Simulation summary

Calculations on KAg2SbS3 (P-1) with rVV10 yield a unit-cell volume (Z = 4) of 707.0 Å³ and a volume per atom of 25.25 Å³.
With r²SCAN+D3(BJ), we obtain for Zr3TiSe8 (P-3m1) a unit-cell volume of 295.2 Å³ and a number of atoms in the cell of 12.
Calculations on Cs2SN2 (R-3m) with PET-MAD-S 1.6+D3(BJ) (machine-learned potential) yield a unit-cell volume (hexagonal axes) of 438.0 Å³, a number of formula units Z of 3 and a volume per atom of 29.20 Å³.
With r²SCAN, we obtain for NaAu2In (Fm-3m) a unit-cell volume (Z = 4) of 311.0 Å³.
With r²SCAN, we obtain for Ni3Rh2Se8 (C2/m) a unit-cell volume (Z = 2) of 480.7 Å³ and a volume per atom of 18.49 Å³.
With r²SCAN, we obtain for NaHS (sodium sulfhydrate) (R3m) a unit-cell volume (hexagonal axes) of 152.5 Å³, a number of formula units Z of 3 and a volume per atom of 16.95 Å³.
Calculations on HfZr2O (C2) with GGA-PBEsol yield a unit-cell volume of 274.7 Å³ and a number of formula units Z of 4.
Calculations on HfZrMnCu (F-43m) with r²SCAN yield a unit-cell volume of 261.1 Å³ and a number of formula units Z of 4.
Calculations on LiFeS2 (P-3m1) with MACE-MPA-0 (machine-learned potential) yield a unit-cell volume of 57.37 Å³ and a number of formula units Z of 1.
Calculations on BaCu2 (Fd-3m) with OFR2 yield a unit-cell volume (Z = 8) of 484.0 Å³.
With r²SCAN, we obtain for Zr2HgSn (P4/mmm) a unit-cell volume (4 atoms) of 86.59 Å³.
Calculations on Nb4Co17Be8Si11 (R3m) with r²SCAN yield a unit-cell volume (hexagonal axes, 120 atoms) of 1316 Å³.
Calculations on UAuSb2 (P4/nmm) with r²SCAN (remark: not the ground state) yield a unit-cell volume (8 atoms) of 195.4 Å³.
Calculations on Ta2V4Ga3N3 (C2/c) with r²SCAN yield a unit-cell volume of 593.3 Å³, a number of atoms in the cell of 48 and a volume per atom of 12.36 Å³.
Calculations on GaAl3B2As6 (P3m1) with GGA-PBEsol yield a unit-cell volume of 236.5 Å³ and a number of atoms in the cell of 12.
Calculations on ScB3N4 (P-43m) with PET-OMAD-S (machine-learned potential) yield a unit-cell volume of 61.97 Å³, a number of atoms in the cell of 8 and a volume per atom of 7.747 Å³.